With r2SCAN, we obtain for Ba2AgAl3 in Cm, no. 8 a real part of the relative permittivity at 633 nm of 2.6 and an imaginary part of the dielectric constant at a wavelength of 633 nm of 14.
Calculations on BaFe3Ge2 in P63/mmc with r2SCAN yield a real part of the relative permittivity at 633 nm of -1.5 and an imaginary part of the dielectric constant at a wavelength of 633 nm of 14.